Calculated properties

Ni(111) in contact with rutile-type OsO2(101) | r2SCAN+rVV10 | ideal work of separation (W_sep): 2.59 J m⁻² | effective work of adhesion min(W_sep, 2γ_metal): 2.59 J m⁻² | contact angle: 87 ° | vertical distance across the interface: 1.52 Å
monoclinic ZnWO4(110) deposited on cubic BaSnO3(110), fit 2 | r2SCAN+rVV10 | separation work: 1.49 J m⁻² | closest atomic contact across the interface: 1.84 Å | interfacial dipole: 1.72 eV
Ir(001) in contact with rhombohedral oxyfluoride-type YOF(0001) | r2SCAN+rVV10 (remark: this method failed a lab check: a work of adhesion's change between two substrates) | ideal work of separation (W_sep): 0.55 J m⁻² | effective work of adhesion min(W_sep, 2γ_metal): 0.55 J m⁻² | contact angle: 148 °
orthorhombic ScAlO3(100) deposited on ferroelectric orthorhombic HfO2(110) | r2SCAN+rVV10 | separation work: 2.44 J m⁻² | closest atomic contact across the interface: 2.00 Å | interfacial dipole: -0.09 eV
fcc Cu(110) deposited on tetragonal AgAlSe2(101) | r2SCAN+rVV10 (remark: this method failed a lab check: work of separation) | separation work: 1.59 J m⁻²
monoclinic As2Te3(100) deposited on cubic Ge(100) | r2SCAN+rVV10 | separation work: 0.77 J m⁻² | closest atomic contact across the interface: 2.34 Å | interfacial dipole: -0.31 eV
fcc Au(100) deposited on rhombohedral KNdTe2(10-11), fit 2 | r2SCAN+rVV10 (remark: this method failed a lab check: work of separation) | separation work: 0.925 J m⁻²
tetragonal LaOF(100) deposited on cubic La2O3(110) | r2SCAN+rVV10 | separation work: 2.02 J m⁻² | closest atomic contact across the interface: 2.33 Å | interfacial dipole: 0.44 eV
rutile IrO2(110) deposited on tetragonal SnO2(100) | r2SCAN+rVV10 (remark: this method failed a lab check: work of separation) | separation work: 0.897 J m⁻²
P21 Te2O5(001) on P63mc GaN(10-10) | r2SCAN+rVV10 | separation work: 1.35 J m⁻² | closest atomic contact across the interface: 1.87 Å | interfacial dipole: 0.969 eV
I4/mcm Mo2B(001) on P63/mmc MoSe2(0001) | r2SCAN+rVV10 (remark: this method failed a lab check: work of separation) | separation work: 1.73 J m⁻²
Pbcn Mo2C(010) on P63mc AlN(10-10) | r2SCAN+rVV10 (remark: this method failed a lab check: work of separation) | separation work: 3.35 J m⁻²
tetragonal YB4(100) deposited on cubic CuBr(111)A | r2SCAN+rVV10 (remark: this method failed a lab check: work of separation) | separation work: 2.35 J m⁻²
tetragonal Zr3Ge(100) deposited on orthorhombic FeP2(101) | r2SCAN+rVV10 (remark: this method failed a lab check: work of separation) | separation work: 4.18 J m⁻²
γ′-Cu3Al(001) deposited on rhombohedral As(0001) | r2SCAN+rVV10 | separation work: 1.02 J m⁻² | closest atomic contact across the interface: 2.33 Å | contact potential difference: 0.383 eV
cubic HfO2(110) deposited on pyrochlore Gd2Sn2O7(110) | r2SCAN+rVV10 | separation work: 1.90 J m⁻² | closest atomic contact across the interface: 1.96 Å | interfacial dipole: 0.181 eV
cubic Pd13Te3(110) deposited on rhombohedral KPrS2(10-14) | r2SCAN+rVV10 (remark: this method failed a lab check: work of separation) | separation work: 1.13 J m⁻²
P-62m Pd2Si(0001) on P63mc GaN(0001)A | r2SCAN+rVV10 (remark: this method failed a lab check: work of separation) | separation work: 3.20 J m⁻²
hexagonal TaSi2(10-10) deposited on wurtz-stannite Cu2HgSiS4(110) | r2SCAN+rVV10 (remark: this method failed a lab check: work of separation) | separation work: 1.53 J m⁻²
orthorhombic CsS(011) deposited on tetragonal AlGaAs2(100) [zincblende (110)] | r2SCAN+rVV10 | separation work: 0.457 J m⁻² | closest atomic contact across the interface: 2.47 Å | interfacial dipole: -2.22 eV
cubic La(100) deposited on mullite-type Bi2Al4O9(010) | r2SCAN+rVV10 (remark: this method failed a lab check: work of separation) | separation work: 3.52 J m⁻²
tetragonal AcOCl(001) deposited on cubic InP(100) | r2SCAN+rVV10 | separation work: 0.563 J m⁻² | closest atomic contact across the interface: 2.88 Å | interfacial dipole: -0.0558 eV
antiperovskite Sr3BiN(110) deposited on orthorhombic antiperovskite Ba3GeO(010) | r2SCAN+rVV10 | separation work: 1.21 J m⁻² | closest atomic contact across the interface: 2.52 Å | interfacial dipole: 0.00114 eV
fluorite CaF2(110) deposited on tetragonal HgCdTe2(100) [zincblende (110)] | r2SCAN+rVV10 | separation work: 0.251 J m⁻² | closest atomic contact across the interface: 2.27 Å | interfacial dipole: -1.14 eV
tetragonal NbPd3(101) deposited on tetragonal Zr2Si(211) | r2SCAN+rVV10 | separation work: 4.09 J m⁻² | closest atomic contact across the interface: 2.38 Å | contact potential difference: 0.44 eV
tetragonal WSi2(110) deposited on fcc Cu(111), fit 3 | r2SCAN+rVV10 | separation work: 3.42 J m⁻² | closest atomic contact across the interface: 2.31 Å | contact potential difference: -0.636 eV
C2/c CaGa4O7(100) on Pbca PdSe2(001) | r2SCAN+rVV10 | separation work: 0.599 J m⁻² | closest atomic contact across the interface: 2.34 Å | interfacial dipole: 1.14 eV
I41/amd Sn(110) on Pm-3m MgPd(100), fit 3 | r2SCAN+rVV10 | separation work: 2.74 J m⁻² | closest atomic contact across the interface: 2.66 Å | contact potential difference: -0.00322 eV
orthorhombic RuP2(010) deposited on perovskite LaRhO3(110) | r2SCAN+rVV10 | separation work: 1.69 J m⁻² | closest atomic contact across the interface: 1.54 Å | interfacial dipole: 1.13 eV
rhombohedral CdCN2(01-12) deposited on cubic GaSb(100) | r2SCAN+rVV10 | separation work: 0.63 J m⁻² | closest atomic contact across the interface: 2.02 Å | interfacial dipole: -0.77 eV
Fm-3m BaSe(100) on Fm-3m SrS(100) | r2SCAN+rVV10 | separation work: 0.377 J m⁻² | closest atomic contact across the interface: 3.26 Å | interfacial dipole: 0.0973 eV
P63/mmc Ru(10-11) on Pm-3m Ca3BiN(110) | r2SCAN+rVV10 (remark: this method failed a lab check: work of separation) | separation work: 1.52 J m⁻²